We ran r²SCAN on Ag2InF6 (space group P42/mnm) and found that its unit-cell volume (Z = 2) is 272.5 Å³.

We ran r²SCAN on F6Mg2Ti (space group P42/mnm) and found that its cell volume V (Z = 2) is 209.2 Å³.